DFT results

Calculations on CuZnO2 in P3m1 with DFT (PBEsol) yield a unit cell volume (4 atoms) of 46.11 Å³.